DFT results

When LiAlBiNbO6 (Pm) is calculated with DFT (PBEsol), the unit cell volume is 117.6 Å³ and the number of formula units Z is 1.

When CsTlSe4 (Cm) is calculated with r2SCAN+rVV10, the unit-cell volume (12 atoms) is 376.6 Å³.

We ran DFT-LDA on La3AlO (P4/mmm) and found that its volume of the unit cell is 116.2 Å³ and its number of formula units Z is 1.

When CrWPt6 (P-6m2) is calculated with HISS (remark: doubtful: the cells may be in different spin or electronic states, so their differences needn't come from the stated change), the unit-cell volume is 119.8 Å³, the number of atoms in the cell is 8 and the volume per atom is 14.97 Å³.